First-principles data

r2SCAN meta-GGA predicts that Hf3ZrC2Se2 (P3m1) has a bulk modulus of 166 GPa.